Computed values

r²SCAN run on Mn3Au11 (C2/m) finished: ΔH_f = -0.21 eV/atom
r2SCAN+rVV10 run on C16H12Br2F2S2 (P-1) finished: ΔH_f = -0.12 eV/atom
r2SCAN+U+rVV10 run on monoclinic IrFe2I8 (Cm) finished: ΔH_f = -0.20 eV/atom
r²SCAN run on Ba2MnNpS6 (C2/m) finished: ΔH_f = -1.79 eV/atom
r2SCAN+U run on rhombohedral NiZnO2 (R-3m) finished: ΔH_f = -1.41 eV/atom
OFR2 run on tetragonal Sn2ZrBaO6 (P4mm) finished: ΔH_f = -2.39 eV/atom
r²SCAN run on rhombohedral Bi2Sn2Sr (R-3m) finished: ΔH_f = -0.37 eV/atom
PET-OMat-S (machine-learned potential) run on orthorhombic Ni3Co3PdMn (Amm2) finished: ΔH_f = 0.02 eV/atom
r²SCAN run on cubic Na2SO4 (Fd-3m) finished: ΔH_f = -1.87 eV/atom; vs experiment: Na2SO4 (Fddd): formation enthalpy -1391 kJ/mol, or -2.06 eV/atom (298 K)
r2SCAN+rVV10 run on rhombohedral Ni2Te3 (R-3m) finished: ΔH_f = -0.20 eV/atom
r²SCAN run on tetragonal Zn3Pd2Rh (P4/mmm) finished: ΔH_f = -0.58 eV/atom
HSE06 run on hexagonal CuLaSb (P-6m2) finished: ΔH_f = -0.96 eV/atom
r²SCAN run on tetragonal WTa4Ti4Hf (P4/m) finished: ΔH_f = 0.12 eV/atom
r2SCAN+U run on orthorhombic TaFeO4 (Pnc2) finished: ΔH_f = -2.58 eV/atom
r2SCAN+rVV10 run on monoclinic Hg2PbCs2Te4 (C2/m) finished: ΔH_f = -0.69 eV/atom
PBEsol run on Ca4PSbO (I4mm) finished: ΔH_f = -1.71 eV/atom
HSE06 run on NaClO3 (P213) finished: ΔH_f = -0.63 eV/atom; vs experiment: formation enthalpy -365.77 kJ/mol (298 K)
r²SCAN run on monoclinic Hf2SrF10 (C2/c) finished: ΔH_f = -4.12 eV/atom
r2SCAN+rVV10 run on orthorhombic AmCuCsS3 (Cmcm) finished: ΔH_f = -1.41 eV/atom
r2SCAN+rVV10 run on monoclinic Cu2Se3 (P2/m) finished: ΔH_f = -0.15 eV/atom
r²SCAN run on Sc3Ga2 (Immm) finished: ΔH_f = -0.56 eV/atom
RPBE run on epsilon-FeSi (P2_13) finished: ΔH_f = -0.44 eV/atom; vs experiment: formation enthalpy -80.33 kJ/mol, or -0.4163 eV/atom (298 K)
r²SCAN run on hexagonal GaCo3Mg2 (P6_3/mmc) finished: ΔH_f = -0.13 eV/atom
r²SCAN run on Y5Ge3C (P63/mcm) finished: ΔH_f = -0.86 eV/atom
BLYP run on monoclinic IrFeNb4Ta2 (Pm) (remark: doubtful: it includes the strain energy of another functional's geometry) finished: ΔH_f = -0.19 eV/atom
r²SCAN run on tetragonal AuO2 (P4_2/mnm) finished: ΔH_f = 0.11 eV/atom
r²SCAN run on Ta2V4C3 (P3m1) finished: ΔH_f = -0.59 eV/atom
r²SCAN run on cubic Ni3Ti3N (Fd-3m) finished: ΔH_f = -0.87 eV/atom
r²SCAN run on tetragonal Ac2NHTe (I-4m2) finished: ΔH_f = -1.52 eV/atom
AM05 run on orthorhombic HgCdSTe (Pmm2) (remark: doubtful: it includes the strain energy of another functional's geometry) finished: ΔH_f = -0.33 eV/atom
r²SCAN run on hexagonal NiTiSi (P-62m) finished: ΔH_f = -0.83 eV/atom
r2SCAN+rVV10 run on monoclinic PrCeBr5 (P2_1/m) finished: ΔH_f = -2.11 eV/atom